Simulation summary

Within r²SCAN, Ge1 Nb1 [Cmcm, no. 63] is found to have a volume of the unit cell of 133.8 Å³, a number of formula units Z of 4 and a volume per atom of 16.72 Å³.
Within MACE-MPA-0 (machine-learned potential), Mg1 Mn3 Se1 Te3 [Amm2, no. 38] (remark: not the ground state) is found to have a volume of the unit cell of 505.5 Å³, a number of formula units Z of 2 and a volume per atom of 31.59 Å³.